Simulation summary

HfTa5C5 (C2/m) / isotropic Eliashberg theory in r2SCAN / superconducting transition temperature from isotropic Eliashberg theory: 1.0 K